DFT results

We ran DFT-r2SCAN on ScTaFeRu (space group F-43m) and found that its imaginary part of the interband dielectric function at 3 eV is 25 and its imaginary part of the interband dielectric function at 5 eV is 13. When tetragonal Rh₅Y₄La (space group P4/mmm) is calculated with DFT-r2SCAN, the imaginary part of the interband dielectric function at 0.5 eV is 73, the imaginary part of the interband dielectric function at 0.75 eV is 44, the imaginary part of the interband dielectric function at 1 eV is 33, the imaginary part of the interband dielectric function at 1.25 eV is 23, the imaginary part of the interband dielectric function at 1.5 eV is 16 and the imaginary part of the interband dielectric function at 2 eV is 10. When monoclinic AgPdSb₄ (space group P2₁/c) is calculated with DFT-r2SCAN, the imaginary part of the interband dielectric function at 0.5 eV is 54, the imaginary part of the interband dielectric function at 0.75 eV is 40, the imaginary part of the interband dielectric function at 1 eV is 51, the imaginary part of the interband dielectric function at 1.25 eV is 44, the imaginary part of the interband dielectric function at 1.5 eV is 40 and the imaginary part of the interband dielectric function at 2 eV is 28. We ran DFT-r2SCAN on YRh4Ag (space group F-43m) and found that its imaginary part of the interband dielectric function at 0.5 eV is 82, its imaginary part of the interband dielectric function at 0.75 eV is 74, its imaginary part of the interband dielectric function at 1 eV is 74, its imaginary part of the interband dielectric function at 1.25 eV is 62, its imaginary part of the interband dielectric function at 1.5 eV is 27 and its imaginary part of the interband dielectric function at 2 eV is 17. We ran r2SCAN+rVV10 on rhombohedral ordered Ba₀.₅Ca₀.₅Au₂Bi (space group R-3m) and found that its imaginary part of the interband dielectric function at 0.5 eV is 75, its imaginary part of the interband dielectric function at 0.75 eV is 50, its imaginary part of the interband dielectric function at 1 eV is 33, its imaginary part of the interband dielectric function at 1.25 eV is 27, its imaginary part of the interband dielectric function at 1.5 eV is 19 and its imaginary part of the interband dielectric function at 2 eV is 14. When rhombohedral InPd₂Sr (space group R-3m) is calculated with DFT-r2SCAN, the imaginary part of the interband dielectric function at 0.5 eV is 30, the imaginary part of the interband dielectric function at 0.75 eV is 8.3, the imaginary part of the interband dielectric function at 1 eV is 4.5, the imaginary part of the interband dielectric function at 1.25 eV is 3.4, the imaginary part of the interband dielectric function at 1.5 eV is 2.7 and the imaginary part of the interband dielectric function at 2 eV is 6.2. When tetragonal Pd₅LaCaAs₂ (space group P4/mmm) is calculated with DFT-r2SCAN, the imaginary part of the interband dielectric function at 3 eV is 8.9 and the imaginary part of the interband dielectric function at 5 eV is 6.6. When tetragonal Pd₄RhSr₂Sb₃ (space group P-4m2) is calculated with DFT-r2SCAN, the imaginary part of the interband dielectric function at 3 eV is 7.5 and the imaginary part of the interband dielectric function at 5 eV is 5.9. When half-Heusler NiTiSb is calculated with DFT-r2SCAN, the imaginary part of the interband dielectric function at 3 eV is 20 and the imaginary part of the interband dielectric function at 5 eV is 8.9. When orthorhombic Zn₅Rb₂Sb₄ (space group Cmcm) is calculated with r2SCAN+rVV10, the imaginary part of the interband dielectric function at 0.5 eV is 0.46, the imaginary part of the interband dielectric function at 0.75 eV is 0.77, the imaginary part of the interband dielectric function at 1 eV is 2.4, the imaginary part of the interband dielectric function at 1.25 eV is 6.2, the imaginary part of the interband dielectric function at 1.5 eV is 12 and the imaginary part of the interband dielectric function at 2 eV is 14. We ran r2SCAN+rVV10 on orthorhombic BiBeNb (space group Cmcm) and found that its imaginary part of the interband dielectric function at 0.5 eV is 31, its imaginary part of the interband dielectric function at 0.75 eV is 30, its imaginary part of the interband dielectric function at 1 eV is 25, its imaginary part of the interband dielectric function at 1.25 eV is 17, its imaginary part of the interband dielectric function at 1.5 eV is 17 and its imaginary part of the interband dielectric function at 2 eV is 19. When tetragonal AgNi₃Y₂Ge₄ (space group P-4m2) is calculated with DFT-r2SCAN, the imaginary part of the interband dielectric function at 3 eV is 11 and the imaginary part of the interband dielectric function at 5 eV is 9.2. We ran DFT-r2SCAN on MgNi4In (space group F-43m) and found that its imaginary part of the interband dielectric function at 3 eV is 6.7 and its imaginary part of the interband dielectric function at 5 eV is 5.9. We ran DFT-r2SCAN on AgCu8Se6 (space group R-3) and found that its imaginary part of the interband dielectric function at 0.5 eV is 19, its imaginary part of the interband dielectric function at 0.75 eV is 6.6, its imaginary part of the interband dielectric function at 1 eV is 4.7, its imaginary part of the interband dielectric function at 1.25 eV is 5.4, its imaginary part of the interband dielectric function at 1.5 eV is 4.9 and its imaginary part of the interband dielectric function at 2 eV is 3.3. We ran DFT-r2SCAN on Sr3CaRh (space group C2/m) and found that its imaginary part of the interband dielectric function at 0.5 eV is 54, its imaginary part of the interband dielectric function at 0.75 eV is 45, its imaginary part of the interband dielectric function at 1 eV is 31, its imaginary part of the interband dielectric function at 1.25 eV is 17, its imaginary part of the interband dielectric function at 1.5 eV is 12 and its imaginary part of the interband dielectric function at 2 eV is 7.3. When tetragonal AlGaCu₂Sr (space group P4/nmm) is calculated with DFT-r2SCAN, the imaginary part of the interband dielectric function at 3 eV is 4.1 and the imaginary part of the interband dielectric function at 5 eV is 5.6. When tetragonal In₄Pd (space group I4/mmm) is calculated with DFT-r2SCAN, the imaginary part of the interband dielectric function at 0.5 eV is 69, the imaginary part of the interband dielectric function at 0.75 eV is 41, the imaginary part of the interband dielectric function at 1 eV is 36, the imaginary part of the interband dielectric function at 1.25 eV is 27, the imaginary part of the interband dielectric function at 1.5 eV is 28 and the imaginary part of the interband dielectric function at 2 eV is 20. When tetragonal GaIn₂Au₄Ba₂ (space group I4/mmm) is calculated with DFT-r2SCAN, the imaginary part of the interband dielectric function at 0.5 eV is 42, the imaginary part of the interband dielectric function at 0.75 eV is 50, the imaginary part of the interband dielectric function at 1 eV is 34, the imaginary part of the interband dielectric function at 1.25 eV is 23, the imaginary part of the interband dielectric function at 1.5 eV is 15 and the imaginary part of the interband dielectric function at 2 eV is 10. When tetragonal Ni₂La₃P₂N₃ (space group I4/mmm) is calculated with DFT-r2SCAN, the imaginary part of the interband dielectric function at 0.5 eV is 4.2, the imaginary part of the interband dielectric function at 0.75 eV is 7.6, the imaginary part of the interband dielectric function at 1 eV is 9.1, the imaginary part of the interband dielectric function at 1.25 eV is 5.1, the imaginary part of the interband dielectric function at 1.5 eV is 4.8 and the imaginary part of the interband dielectric function at 2 eV is 10. We ran DFT-r2SCAN on Sc4Ir3In (space group P4/mmm) and found that its imaginary part of the interband dielectric function at 3 eV is 10 and its imaginary part of the interband dielectric function at 5 eV is 15. When tetragonal In₅ScSr₄ (space group P4/mmm) is calculated with DFT-r2SCAN, the imaginary part of the interband dielectric function at 0.5 eV is 72, the imaginary part of the interband dielectric function at 0.75 eV is 27, the imaginary part of the interband dielectric function at 1 eV is 18, the imaginary part of the interband dielectric function at 1.25 eV is 18, the imaginary part of the interband dielectric function at 1.5 eV is 17 and the imaginary part of the interband dielectric function at 2 eV is 14. We ran DFT-r2SCAN on tetragonal Zn₄Cu₅Ta (space group P4/mmm) and found that its imaginary part of the interband dielectric function at 0.5 eV is 122, its imaginary part of the interband dielectric function at 0.75 eV is 51, its imaginary part of the interband dielectric function at 1 eV is 26, its imaginary part of the interband dielectric function at 1.25 eV is 14, its imaginary part of the interband dielectric function at 1.5 eV is 7.7 and its imaginary part of the interband dielectric function at 2 eV is 5.0. We ran DFT-r2SCAN on monoclinic Zn₃AuMg (space group P2₁/m) and found that its imaginary part of the interband dielectric function at 3 eV is 9.4 and its imaginary part of the interband dielectric function at 5 eV is 3.0. We ran DFT-r2SCAN on TaVCr4 (space group F-43m) and found that its imaginary part of the interband dielectric function at 0.5 eV is 60, its imaginary part of the interband dielectric function at 0.75 eV is 36, its imaginary part of the interband dielectric function at 1 eV is 28, its imaginary part of the interband dielectric function at 1.25 eV is 32, its imaginary part of the interband dielectric function at 1.5 eV is 38 and its imaginary part of the interband dielectric function at 2 eV is 52. We ran DFT-r2SCAN on monoclinic Ag₂Mg₃La (space group C2/m) and found that its imaginary part of the interband dielectric function at 0.5 eV is 119, its imaginary part of the interband dielectric function at 0.75 eV is 67, its imaginary part of the interband dielectric function at 1 eV is 36, its imaginary part of the interband dielectric function at 1.25 eV is 21, its imaginary part of the interband dielectric function at 1.5 eV is 17 and its imaginary part of the interband dielectric function at 2 eV is 13. We ran DFT-r2SCAN on tetragonal Mg₄SrGe₂ (space group P4₂/mnm) and found that its imaginary part of the interband dielectric function at 3 eV is 15 and its imaginary part of the interband dielectric function at 5 eV is 4.7. We ran DFT-r2SCAN on tetragonal PtRh₃Ca₂Sb₄ (space group P-4m2) and found that its imaginary part of the interband dielectric function at 0.5 eV is 55, its imaginary part of the interband dielectric function at 0.75 eV is 44, its imaginary part of the interband dielectric function at 1 eV is 31, its imaginary part of the interband dielectric function at 1.25 eV is 24, its imaginary part of the interband dielectric function at 1.5 eV is 15 and its imaginary part of the interband dielectric function at 2 eV is 8.5. We ran DFT-r2SCAN on orthorhombic Co₂Sc₃Ge₃ (space group Cmcm) and found that its imaginary part of the interband dielectric function at 0.5 eV is 33, its imaginary part of the interband dielectric function at 0.75 eV is 27, its imaginary part of the interband dielectric function at 1 eV is 33, its imaginary part of the interband dielectric function at 1.25 eV is 25, its imaginary part of the interband dielectric function at 1.5 eV is 25 and its imaginary part of the interband dielectric function at 2 eV is 17. When monoclinic Ca₅Si₄ (space group C2/m) is calculated with DFT-r2SCAN, the imaginary part of the interband dielectric function at 3 eV is 13 and the imaginary part of the interband dielectric function at 5 eV is 6.1. We ran DFT-r2SCAN on tetragonal AuIrTi₂ (space group P4/mmm) and found that its imaginary part of the interband dielectric function at 3 eV is 17 and its imaginary part of the interband dielectric function at 5 eV is 13. We ran DFT-r2SCAN on cubic ZnRhYLa (space group F-43m) and found that its imaginary part of the interband dielectric function at 0.5 eV is 98, its imaginary part of the interband dielectric function at 0.75 eV is 52, its imaginary part of the interband dielectric function at 1 eV is 23, its imaginary part of the interband dielectric function at 1.25 eV is 15, its imaginary part of the interband dielectric function at 1.5 eV is 11 and its imaginary part of the interband dielectric function at 2 eV is 8.5. We ran DFT-r2SCAN on rhombohedral SnMg₂N (space group R-3m) and found that its imaginary part of the interband dielectric function at 0.5 eV is 39, its imaginary part of the interband dielectric function at 0.75 eV is 29, its imaginary part of the interband dielectric function at 1 eV is 11, its imaginary part of the interband dielectric function at 1.25 eV is 5.5, its imaginary part of the interband dielectric function at 1.5 eV is 10 and its imaginary part of the interband dielectric function at 2 eV is 6.1.